Computed values

Formula	Space group	Theory	max. polar LO freq. [cm-1]
cubic RhTiAs	F-43m	DFT-r2SCAN	304
monoclinic GaK3O3	C2/m	DFT-r2SCAN	670
monoclinic Y3ONSe2	C2/m	DFT-r2SCAN	674
Te2O3F2	P-1	r2SCAN and r2SCAN+rVV10	797
monoclinic Rb3BS3	P21/c	r2SCAN and r2SCAN+rVV10	832
triclinic AuPS4	P-1	r2SCAN and r2SCAN+rVV10	619
rhombohedral tricalcium silicate	-	DFT-r2SCAN	996
chalcopyrite zinc tin phosphide	-	DFT-r2SCAN	360
orthorhombic MnBaO2Se	Cmcm	r2SCAN and HSE06	669
Ruddlesden–Popper Ta2SrLi2O7	I4/mmm	DFT-r2SCAN	838
monoclinic K3MoO7P	C2/m	DFT-r2SCAN	1184
tetragonal Egyptian blue	P4/ncc	r2SCAN and HSE06	1296